First-principles data

| Formula | Symmetry | Method | Largest altermagnetic splitting [eV] | Mean altermagnetic splitting [eV] | Lead of the best altermagnetic order over the best other [meV per magnetic atom] |
|---|---|---|---|---|---|
| NaMn3CrTe5 | Ama2 | DFT-r2SCAN | 0.41 | 0.091 | 9.5 |